Formula  Space group  System  Method  Remark  Result
LuAu2  I4/mmm, tetragonal  -  r²SCAN  -  reflectance at a wavelength of 450 nm 40 %; reflectance at a wavelength of 550 nm 58 %; reflectance at a wavelength of 633 nm 55 %; reflectance at a wavelength of 650 nm 54 %
CaRh2GaSn  P4/nmm, tetragonal  -  r²SCAN  -  formation energy per atom -0.71 eV per atom
Cd3HgS2Te2  P3m1  +1% uniaxial strain along [0001]  N12  -  strain energy per atom 0.441 meV atom⁻¹; longitudinal stress in uniaxial tension (+) or compression (−) 0.603 GPa
KEu2I5  P21/c, monoclinic  -  r2SCAN+rVV10  -  mean energy of the filled iodine 5p states measured from the valence band edge -3.81 eV
BaIrSbO6(11-20) surface  P312, trigonal  10.6 Å thick layer  r2SCAN+D3(BJ)  -  surface ionisation energy 5.46 eV
Be2SeS  I-42d, tetragonal  point defect H_i, at the chemical potential limit most favorable to the defect  r2SCAN with HSE06 band edges  -  defect formation energy at mid-gap 2.71 eV
MnPtF6  R-3, rhombohedral  calculated at 300 K  r2SCAN+U  -  frequency below which phonons contribute 50% of κL in 100 nm grains 59 cm-1; frequency below which phonons contribute 90% of κL in 100 nm grains 162 cm-1
Fe3Ni3Rh2  Pmmm, orthorhombic  -  r²SCAN  -  magnetization M 1.63 μB/atom
hafnium digermanide (HfGe2)  Fddd, orthorhombic  constrained to the TiGe2 lattice  r²SCAN  -  lowest optical phonon frequency at Γ (imaginary shown as negative) 115.7 cm-1
Mg3Pt2Hg  P4/mmm  -  r²SCAN  -  n(Pt 5d) per atom summed over filled states 9.4; platinum 5d band centre (filled states only, Fermi level at zero) -3.51 eV; n(Hg 5d) per atom summed over filled states 9.9; mercury 5d band centre (filled states only, Fermi level at zero) -8.03 eV
GeSeTe  C2/m, monoclinic  -  HSE  doubtful: it includes the strain energy of another functional's geometry  formation energy per atom -0.02 eV per atom
Sc3RhIn2Al3  P-62m, hexagonal  -  r²SCAN  -  scandium 3d density of states at the Fermi energy per eV per scandium atom 0.42; rhodium 4d density of states at the Fermi energy per eV per rhodium atom 0.16; indium 5s density of states at the Fermi energy per eV per indium atom 0.008; indium 5p density of states at the Fermi energy per eV per indium atom 0.19; aluminum 3p density of states at the Fermi energy per eV per aluminum atom 0.18